With r2SCAN meta-GGA, we obtain for Ba₂PtTe (Fm3̄m) a net magnetic moment μ of 0.00 Bohr magnetons per atom.
Calculations on Sc₂AgRh (P4/mmm) with PET-OMAD-S (machine-learned potential) yield a polycrystalline transverse sound velocity of 2.420 km s⁻¹ and a θ_D from elastic constants of 311.2 K.
Calculations on Mo2Cl3F3 (Cmcm) with r2SCAN+rVV10 yield a calculated min. direct gap of 2.12 eV.
With DFT (PBEsol), we obtain for NbAl₃B₈ (P6/mmm) a ρ_calc of 4.21 g/cm³ and a D(E_F) of 0.14 per eV per atom.